formula  space group  system  theory  remark  result
Ba2MgBiSb  Cmc2_1  point defect v_Sb  r2SCAN+rVV10 with HSE06 band edges  further charges may be stable  transition level above valence band (+2/+1) 0.55 eV; transition level below conduction band (+2/+1) 0.64 eV; transition level above valence band (+1/0) 1.18 eV; transition level below conduction band (+1/0) 0.02 eV
BaThBr6  Pmma  Ba on Th's site  DD-RSH-CAM  further charges may be stable  transition level above valence band (-1/-2) 1.10 eV; transition level below conduction band (-1/-2) 3.97 eV
BaGaF5  P212121  Sn on Ga's site  HSE06  -  transition level above valence band (+1/-1) 5.81 eV; transition level below conduction band (+1/-1) 2.73 eV
Ba2VN3  Cmce  point defect Va_N, crystallographic site 8f, atomic coordinates (0, 0.1, 0.37)  DD-RSH-CAM  further charges may be stable  transition level above valence band (+2/+1) 1.14 eV; transition level below conduction band (+2/+1) 1.71 eV; transition level above valence band (+1/0) 2.83 eV; transition level below conduction band (+1/0) 0.02 eV
Hf2TiS6  C2/m  interstitial H  HSE06  further charges may be stable  transition level above valence band (+1/0) 1.07 eV; transition level below conduction band (+1/0) 0.24 eV
In4AsP3  Amm2  point defect Se_P, Wyckoff 4d, x = 0, y = 0.25, z = 0.62  HSE06  -  transition level above valence band (+1/0) 1.10 eV; transition level below conduction band (+1/0) 0.00 eV
Sr2SnS4  Ama2  Li on Sr's site, site 4b at 0.25 0.19 0.46  DD-RSH-CAM  -  transition level above valence band (+1/-1) 1.32 eV; transition level below conduction band (+1/-1) 2.99 eV
AlAsO4  P3_121  point defect Al_As  HSE06  -  transition level above valence band (-1/-2) 3.61 eV; transition level below conduction band (-1/-2) 2.68 eV